Computed values

Calculations on titanium incorporated on the zirconium sublattice (14-fold site) in Zr$_{3}$Pt$_{5}$ in No. 123 (1 of 12 replaced) with optPBE-vdW (remark: doubtful: it includes the strain energy of another functional's geometry) yield a substitutional energy of 0.5 eV.

Calculations on silicon incorporated on the gallium sublattice in ordered In$_{0.75}$Ga$_{0.25}$Bi in No. 215 (1 of 4 replaced) with LDA (remark: doubtful: it includes the strain energy of another functional's geometry) yield a substitutional energy of 1.1 eV.